Computed values

Calculations on C on the N site in ε-dititanium nitride (P4<sub>2</sub>/mnm) (1 of 8 replaced) with LDA (remark: doubtful: it includes the strain energy of another functional's geometry) yield a substitution energy of 2.84 eV. With r2SCAN-L, we obtain for Ni on the Rh site in A15 RhCr<sub>3</sub> (Pm-3n) (1 of 8 replaced) (remark: doubtful: it includes the strain energy of another functional's geometry) a substitution energy of -0.15 eV. Calculations on Al substituting for Ga (next to 6 Ga, 6 Pd and 1 Pt) in PtPd3Ga4 (R3) (1 in 16) with r²SCAN yield a substitution energy of -0.55 eV. Calculations on Cl on the B site in Ru<sub>6</sub>Hf<sub>2</sub>B (Fm-3m) (1 of 4 replaced) with MACE-MPA-0 (machine-learned potential) yield a substitution energy of 3.65 eV. Calculations on In on the Mg site (next to 4 Mg and 4 Zr) in RhZrMg<sub>2</sub> (F-43m) (1 of 16 replaced) with GGA-PBEsol yield a substitution energy of -0.62 eV. With r2SCAN+SOC, we obtain for Cu on the Ga site in GaRh<sub>2</sub>LaGe (I4mm) (1 of 5 replaced) (remark: doubtful: it includes the strain energy of another functional's geometry) a substitution energy of 1.41 eV. Calculations on Sn on the Zr site (site 1 of 2) in NbTi<sub>3</sub>Zr<sub>2</sub>N<sub>6</sub> (P3m1) (1 of 8 replaced) with HSE yield a substitution energy of 6.67 eV. Calculations on Al on the Si site in pentacopper silicide (Cu<sub>5</sub>Si) (Cm) (1 of 6 replaced) with GGA-PBEsol yield a substitution energy of -0.38 eV. With PET-OMat-S (machine-learned potential), we obtain for Br on the Cl site (site 2 of 2) in In<sub>2</sub>LaKCl<sub>6</sub> (R3) (1 of 18 replaced) a substitution energy of 0.50 eV. Calculations on Rh on the Mg site in beta-NaFeO2-type magnesium silicon nitride (1 of 8 replaced) with r²SCAN yield a substitution energy of 5.02 eV. With r²SCAN, we obtain for W on the Nb site in NbAgCs<sub>2</sub>Se<sub>4</sub> (Fddd) (1 of 4 replaced) a substitution energy of 2.57 eV. Calculations on Cd substituting for Au in Y3Ru2Au (P4/mmm) (1 in 4) with GGA-PBEsol yield a substitution energy of 1.03 eV. With GGA-PBEsol, we obtain for Cl on the S site (next to 2 Pb and 4 Sn) in PbSnS<sub>2</sub> (Pmmm) (1 of 12 replaced) a substitution energy of -0.06 eV. With LDA, we obtain for Pb on the B site (site 2 of 5) in magnesium heptaboride (MgB<sub>7</sub>) (C2/m) (1 of 56 replaced) (remark: doubtful: it includes the strain energy of another functional's geometry) a substitution energy of 6.38 eV. With r²SCAN, we obtain for P on the S site (site 3 of 5) in Sn<sub>2</sub>Pb<sub>2</sub>MgS<sub>5</sub> (R3m) (1 of 15 replaced) a substitution energy of 1.69 eV. With GGA-PBEsol, we obtain for Be on the Ni site in L12 SnNi<sub>3</sub> (Pm-3m) (1 of 24 replaced) a substitution energy of 0.11 eV. Calculations on Ag substituting for Cu (4-fold site) in La2PdCu3Al4 (C222) (1 in 9) with optB86b-vdW (remark: doubtful: it includes the strain energy of another functional's geometry) yield a substitution energy of -0.01 eV. With vdW-DF2, we obtain for Ge on the Ti site in cubic titanium disulphide (1 of 16 replaced) (remark: doubtful: it includes the strain energy of another functional's geometry) a substitution energy of 4.64 eV. Calculations on Ir substituting for Sr in infinite-layer SrCuO2 (P4/mmm) (1 in 8) with LDA (remark: doubtful: it includes the strain energy of another functional's geometry) yield a substitution energy of 6.73 eV. With PET-OMat-S (machine-learned potential), we obtain for Pb substituting for Ge in GeCu2O4 (C2/c) (1 in 4) a substitution energy of 2.32 eV. Calculations on Ag on the Rh site in AlZn<sub>2</sub>Rh<sub>4</sub>Hf (P4/mmm) (1 of 16 replaced) with r²SCAN yield a substitution energy of 1.77 eV. With r2SCAN+D3(BJ), we obtain for Sb substituting for S in Ag2In2SSe3 (C2) (1 in 4) a substitution energy of 1.99 eV. Calculations on Au on the Rh site in Co<sub>2</sub>RhTi (P4/mmm) (1 of 8 replaced) with r2SCAN+rVV10 (remark: doubtful: a missing or small moment may come from starting with too little spin, or none) yield a substitution energy of 0.53 eV. With GGA-PBEsol, we obtain for vanadium on the Ta site in In<sub>2</sub>TaTi<sub>3</sub> (P4/mmm) (1 of 4 replaced) a substitution energy of 0.10 eV.